First-principles data

[r2SCAN+rVV10] monoclinic RhSbSr(001) (space group #14), outermost layer Rh, subsurface Sr: Δz of surface Rh (positive away from the slab center) = -0.07 Å
[r²SCAN] YbNi2Ge2 (space group I4/mmm), (103) surface, ending in Ni over Ge: Δz of surface Ni (positive away from the slab center) = -0.42 Å